DFT results

Q: What does r²SCAN give for orthorhombic Gd2TiO5 [Pnma] (temperature: 300 K)?
A: The 50% quantile of the κL-weighted phonon frequency distribution is 48 cm^-1 and the 90% quantile of the κL-weighted phonon frequency distribution is 142 cm^-1.

Q: What does r2SCAN+rVV10 give for Fm-3m Al(110) on Pnma NdScO3(100)?
A: The shortest film–substrate distance is 1.78 Å and the interface dipole potential is 1.12 eV.

Q: What does r²SCAN give for orthorhombic Mg5Ag2In2 [Cmce]?
A: The mean Mg Bader volume is 7.9 Å3, the mean Ag Bader volume is 36.6 Å3 and the mean In Bader volume is 43.6 Å3.

Q: What does r²SCAN give for CsW2O2F9 [P2/c]?
A: The Cs 5p orbital occupancy per atom is 6.0, the DOS-weighted average of E − E_VBM over occupied Cs 5p states is -3.56 eV, the W 5d orbital occupancy per atom is 2.8, the DOS-weighted average of E − E_VBM over occupied W 5d states is -3.46 eV, the O 2p orbital occupancy per atom is 4.5 and the DOS-weighted average of E − E_VBM over occupied O 2p states is -0.68 eV.